Calculated properties

| Compound | Space group | Case | Functional | Remark | Result |
|---|---|---|---|---|---|
| Cs2Rb6K6Si4Te3F24 | R-3m | (0001) surface | HSE06, as a correction to r²SCAN | - | HSE06 ionization potential of the most stable surface 2.95 eV; surface HSE06 electron affinity -0.03 eV |
| Na2NiH4 | I4/mmm, No. 139 | - | RPA@PBEsol | doubtful: it includes the strain energy of another functional's geometry | formation energy -0.14 eV per atom |
| C8H4N8Tl2 | C2/c, No. 15 | - | HSE06 hybrid DFT | - | calculated bandgap 3.84 eV |
| ScPd2Si2 | P4/nmm | - | r2SCAN meta-GGA | - | position of the reflectivity dip 500 nm; R_min at the reflectivity dip 45 % |
| CaCo2As2 | I4/mmm, No. 139 | - | r2SCAN meta-GGA | - | magnetic moment per atom 0.33 Bohr magnetons per atom |
| (0 0 1) NaAu(CN3S2)2·3H2O surface | P-1, No. 2 | H-terminated, with O beneath, from the bulk band edges | HSE06 hybrid DFT | - | surface electron affinity χ 2.45 eV |
| AuRuF6 | R-3, No. 148 | - | r2SCAN meta-GGA | elastically unstable | elastic constant C11 25.5 GPa; elastic constant C12 18.2 GPa; elastic constant C13 18.1 GPa; elastic constant C33 26.5 GPa; elastic constant C44 -1.0 GPa; elastic constant C14 -0.2 GPa |
| Y2Zn5Ga3 | P-4m2, No. 115 | - | r2SCAN meta-GGA | - | ħω_p 5.25 eV; vF,rms 7.94 ×10⁵ m/s; ρ0λ product 15.0 ×10⁻¹⁶ Ω m²; smallest intraband plasma frequency 5.10 eV; max. plasma freq. 5.32 eV; best-axis ρλ 14.4 ×10⁻¹⁶ Ω m² |
| Y3IrPtIn3 | P-6, No. 174 | - | r2SCAN meta-GGA | - | electric field gradient Vzz at Y 7.59 ×10²¹ V/m²; Y quadrupolar asymmetry parameter ηQ 0.08; electric field gradient Vzz at In -10.2 ×10²¹ V/m²; In quadrupolar asymmetry parameter ηQ 0.62; size of the In NMR quadrupolar coupling CQ 190 MHz; frequency of the uppermost In NQR line 30.6 MHz |
| ZnBeSe2 | Pmn21, No. 31 | - | r2SCAN meta-GGA | - | elastic constant C11 128 GPa; elastic constant C12 27.1 GPa; elastic constant C13 51.5 GPa; elastic constant C22 140 GPa; elastic constant C23 54.7 GPa; elastic constant C33 109 GPa |
| YNi4B | P6/mmm, No. 191 | - | BLYP | - | electronic DOS in a window of about ±0.4 eV centered on the Fermi energy 0.566 states/eV per atom |
| Sr2YAlTe5 | Cmc21, No. 36 | vacant Te site (Va_Te), site 4a at 0 0.5 0.42 | r²SCAN+rVV10 with HSE06 band edges | further charges may be stable | transition level ε(+2/0) measured from the VBM 0.75 eV; transition level ε(+2/0) measured down from the CBM 1.02 eV |
| LaMg2GeSi | I4mm, No. 107 | - | r2SCAN meta-GGA | - | imaginary dielectric function ε2 (interband only) at 0.5 eV 26; imaginary dielectric function ε2 (interband only) at 0.75 eV 28; imaginary dielectric function ε2 (interband only) at 1 eV 16; imaginary dielectric function ε2 (interband only) at 1.25 eV 11; imaginary dielectric function ε2 (interband only) at 1.5 eV 12; imaginary dielectric function ε2 (interband only) at 2 eV 18 |
| Sc2Fe5C4 | Fmmm, No. 69 | - | r2SCAN meta-GGA | - | average partial charge on scandium by Bader partitioning 1.54 e; average partial charge on iron by Bader partitioning 0.43 e; average partial charge on carbon by Bader partitioning -1.31 e |
| PdCr2O6 | Pnnm | at 600 K | r²SCAN+U | - | force from third-order IFCs as % of that from second-order IFCs at classical thermal displacements 18; percent 4-phonon contribution to τ⁻¹ of heat-carrying phonons 4; coherences' conductivity κC as a percentage of total lattice thermal conductivity 4 |
| Ga4PAsSb2 | R3m, No. 160 | - | HISS | doubtful | calculated direct gap Eg,dir 0.421 eV |